{"compound": "Ga2TiO2", "space_group": "P2/m", "method": "DFT-r2SCAN", "density [g/cm3]": 4.81, "signed distance to the hull of all other phases (positive above) [meV atom⁻¹]": 80, "cohesive energy per atom [eV atom⁻¹]": 5.12, "N(EF) [per eV per atom]": 0.23}
{"compound": "ErCrF6", "space_group": "No. 225", "method": "r2SCAN+U", "density [g/cm3]": 4.18, "signed distance to the hull of all other phases (positive above) [meV atom⁻¹]": 46}
{"compound": "ZnMnO3", "space_group": "R-3", "method": "DFT-r2SCAN", "density [g/cm3]": 5.75, "signed distance to the hull of all other phases (positive above) [meV atom⁻¹]": 8, "cohesive energy per atom [eV atom⁻¹]": 4.53}
{"compound": "LiNd2Si2", "space_group": "P4/mbm", "method": "DFT-r2SCAN", "density [g/cm3]": 4.88}
{"compound": "Ca4MgNiSi2", "space_group": "I4/mcm", "method": "DFT-r2SCAN", "density [g/cm3]": 2.71, "signed distance to the hull of all other phases (positive above) [meV atom⁻¹]": 120, "cohesive energy per atom [eV atom⁻¹]": 3.35, "N(EF) [per eV per atom]": 0.16}
{"compound": "ordered Cd0.4Hg0.6Se", "space_group": "No. 160", "method": "DFT-r2SCAN", "density [g/cm3]": 6.930, "average distance from each atom to its closest neighbor [angstrom]": 2.666, "length of lattice vector a [angstrom]": 4.362, "lattice parameter c [angstrom]": 53.28, "mean Se-site bond distance (CN = 4) [angstrom]": 2.669}
{"compound": "glassy Si0.82Zr0.18O2", "method": "r2SCAN+rVV10", "remark": "a learned potential made the glass", "density [g/cm3]": 2.695, "elastic modulus [GPa]": 64.974, "mean cation coordination number": 4.186, "bond length (mean) [angstrom]": 1.705, "formation energy per atom [eV atom⁻¹]": -3.061}
{"compound": "K2SnSi3O9·H2O", "space_group": "No. 19", "method": "DFT-r2SCAN", "density [g/cm3]": 3.10, "signed distance to the hull of all other phases (positive above) [meV atom⁻¹]": -6, "cohesive energy per atom [eV atom⁻¹]": 5.31}